First-principles data

Crystal; Space group; System; observed; Theory; Remark; Result
Li2BaCaAs2; P-3m1, #164; -; -; r2SCAN with spin–orbit coupling; -; "valence split off energy 0.28 eV; valence spin splitting 0.00 meV; valence spin splitting coefficient α 0.00 eV Å; conduction spin splitting 0.00 meV; conduction spin splitting coefficient α 0.00 eV Å"
Sr5Zn6; Cmmm; -; -; r2SCAN; -; "interband ε2 (3 eV) 3.6; interband ε2 (5 eV) 3.0"
Co3Ir; P63/mmc; -; -; r2SCAN; -; "largest atomic moment 2.02 μB; magnetisation 1.60 T; size of the spin polarisation at Fermi level 59 %; lead of parallel spins over the best other order 59 meV per magnetic atom"
La2RhZn3Ge4; P-4m2; -; -; r2SCAN; -; "nearest neighbours (Zn–Ge) 2.48 Å; nearest neighbours (Rh–Ge) 2.53 Å; nearest neighbours (La–Ge) 3.32 Å"
Pt3Sn(111) on AlF3(11−20) (rhombohedral trifluoride structure); -; -; -; r2SCAN+rVV10; this method failed a lab check: a work of adhesion's change between two substrates; "work of separation 0.25 J/m²; work of adhesion (at most twice the metal's surface energy) 0.25 J/m²; contact angle 148 degrees"
Cu2SnS3; Imm2, #44; -2% biaxial strain in the (001) plane; -; r2SCAN; -; lowest optical phonon at the zone centre (negative if imaginary) 65.03 cm⁻¹
CoO; Ama2, #40; -; CoO (NaCl type, Fm-3m): ordered moment = 3.8 μB (for Co, extrapolated to 0 K); r2SCAN+U; -; "largest atomic moment 2.57 μB; magnetisation 0.00 T; lead of parallel spins over the best other order -62 meV per magnetic atom"
PbSnS2; Pmn21; (101) surface; -; r2SCAN+rVV10; -; surface energy 0.45 J/m²
Ti2Ge2O7; C2/m, #12; on the lattice of Ti2Si2O7; -; PBEsol+SOC; -; net magnetic moment 0.18 μB per atom
Tm3Os; Pnma, #62; -; -; r2SCAN; -; "absorption of a small sphere in water (400 to 700 nm) 14 μm²/μm³; absorption of a small sphere in water (700 to 1350 nm) 6.0 μm²/μm³"
Cu2CdSiSe4; Pmn2_1, #31; -; -; r2SCAN; -; "electron mass (along c) 0.12 m_e; electron mass (along a) 0.13 m_e; electron mass (along b) 0.14 m_e"
Ba2Sr2Mg; I4/mmm, #139; -; -; r2SCAN; metallic, and in good metals electrons carry most of the heat; "bulk over shear modulus 1.65; longitudinal sound speed 2.75 km/s; transverse sound speed 1.59 km/s; mean sound speed 1.77 km/s; Debye temperature 140 K; minimum lattice thermal conductivity 0.23 W/(m K)"
t-ZrO2 (001)/BaNiF6 (10-10) interface; -; -; -; r2SCAN+rVV10 with HSE06 band edges; -; "valence offset (film less substrate) 2.14 eV; conduction offset (film less substrate) 3.86 eV"
RbYCdCl6; P-31c; -; -; r2SCAN+rVV10; -; "field gradient Vzz (Rb) -1.00 ×10²¹ V/m²; field gradient's asymmetry (Rb) 0.00; quadrupole coupling size (Rb) 3.23 MHz; highest NQR line (Rb) 1.61 MHz; field gradient Vzz (Y) 0.008 ×10²¹ V/m²; field gradient's asymmetry (Y) 0.00"
Li4As2O7; P-1, #2; p-type carriers; -; HSE06 with spin–orbit coupling; The holes are so heavy that they may hop rather than move in bands, which the calculation assumes; "Seebeck coefficient at 900 K (doping 1e+18 per cm³) 815 μV/K; Seebeck coefficient at 900 K (doping 1e+19 per cm³) 616 μV/K; Seebeck coefficient at 900 K (doping 1e+20 per cm³) 418 μV/K; Seebeck coefficient at 900 K (doping 1e+21 per cm³) 219 μV/K"
amorphous Si0.59B0.23Ti0.18Ox; -; -; -; r2SCAN+rVV10; a learned potential made the glass; "Cahill-Pohl minimum thermal conductivity at 300 K 0.92 W/(m K); Cahill-Pohl minimum thermal conductivity at high temperature 1.0 W/(m K); longitudinal speed of sound 5.00 km/s; transverse speed of sound 3.00 km/s"